DFT results

We ran r2SCAN on monoclinic Ga₂SrO₄ (P2₁/c) and found that its unit cell volume (Z = 8) is 803.6 Å³.
When trigonal Ge₅Si (P3m1) is calculated with SevenNet-l3i5 (machine-learned potential), the cell volume V (6 atoms) is 138.5 Å³.
When α-Cr₂Zr is calculated with vdW-DF2, the unit cell volume (24 atoms) is 381.6 Å³ and the volume per atom is 15.90 Å³.
When hexagonal SnIn₇ (P6̄m2) is calculated with PBE, the unit cell volume is 222.9 Å³ and the number of formula units Z is 1.
When orthorhombic Au₃Ca₂P (Pmm2) is calculated with r2SCAN, the volume of the conventional unit cell is 132.8 Å³ and the number of formula units Z is 1.
When orthorhombic SnGa₂NiAg₂La₃ (Amm2) is calculated with r2SCAN, the unit cell volume (Z = 2) is 417.8 Å³.
We ran LDA on tetragonal KHS (I4/m) and found that its cell volume (Z = 8) is 431.9 Å³.
When triclinic AuInAs₂ (P1̄) is calculated with PBEsol, the cell volume V is 86.26 Å³ and the number of atoms in the cell is 4.
We ran PBEsol on FeNi6Zn (P4/mmm) and found that its cell volume V (8 atoms) is 85.75 Å³ and its volume per atom is 10.72 Å³.
We ran rev-vdW-DF2 on HfP (P63/mmc) and found that its unit cell volume is 73.02 Å³ and its number of atoms in the cell is 4.
When orthorhombic VAuO₃ (Fmmm) is calculated with r2SCAN, the cell volume is 619.6 Å³ and the number of atoms in the cell is 40.
When monoclinic PbRb (C2/c) is calculated with r2SCAN, the unit cell volume (Z = 16) is 1472 Å³.
We ran r2SCAN on orthorhombic ZrSr₂Se₄ (Pbcn) and found that its volume of the unit cell is 1591 Å³ and its number of formula units Z is 8.
When triclinic Cs₃SeS₄ (P1̄) is calculated with r²SCAN+rVV10, the unit cell volume (16 atoms) is 540.6 Å³ and the volume per atom is 33.79 Å³.
When monoclinic Ti₂AgS₄ (C2/c) is calculated with r2SCAN, the cell volume V is 533.1 Å³ and the number of formula units Z is 4.
We ran PBE+D3 on klockmannite CuSe and found that its unit-cell volume is 235.1 Å³ and its number of atoms in the cell is 12.